Calculated properties

C16H14CaO8 in C2/c / r2SCAN+rVV10 / cell volume: 1577 Å³ / number of atoms in the cell: 156
Ba2MgMoO6 in Fm-3m / r2SCAN meta-GGA / cell volume (Z = 4): 530.4 Å³ / volume per atom: 13.26 Å³
Ti$_2$RuNi$_2$Al$_5$ in P4/mmm / PET-OMat-S (machine-learned potential) / cell volume (10 atoms): 140.9 Å³
Cs$_4$Au$_6$Se$_5$ in P31m / r2SCAN+rVV10 / cell volume: 502.4 Å³ / number of formula units Z: 1
FeMn$_4$CoPt$_4$ in Amm2 / PET-OMat-S (machine-learned potential) / cell volume (Z = 2): 282.1 Å³
cubic nickel(II) oxide / DFT (PBEsol) / cell volume (Z = 4): 70.08 Å³
BaSr$_4$O$_5$ in C2/m / HSEsol / cell volume: 347.6 Å³ / number of formula units Z: 2 / volume per atom: 17.38 Å³
MnRh in Pm-3m / DFT (PBEsol) / cell volume: 26.67 Å³ / number of atoms in the cell: 2
AgMg(SeO$_3$)$_2$ in C2/m / r2SCAN meta-GGA / cell volume (Z = 2): 292.6 Å³ / volume per atom: 14.63 Å³
Ba$_{23}$Sr$_8$VO$_{32}$ in P4/mmm / r2SCAN0 / cell volume: 1262 Å³ / number of formula units Z: 1
MoSeTe in P$\bar{3}$m1 / rVV10 / cell volume (Z = 2): 143.0 Å³
Ga$_4$Sb$_3$P in P$\bar{4}$3m / r2SCAN meta-GGA / cell volume: 212.0 Å³ / number of formula units Z: 1
LaRuSi$_3$ in I4mm / r2SCAN meta-GGA / cell volume (10 atoms): 181.2 Å³ / volume per atom: 18.12 Å³
rhodium metal (Rh) in Fm$\bar{3}$m / BLYP / cell volume: 59.61 Å³ / number of atoms in the cell: 4
CoNiTi2O6 in R3 / PET-OMat-S (machine-learned potential) (remark: not the ground state) / cell volume (hexagonal axes, 30 atoms): 313.9 Å³ / volume per atom: 10.46 Å³
Ir3Cu in R-3m / DFT-LDA / cell volume (hexagonal axes): 159.1 Å³ / number of formula units Z: 3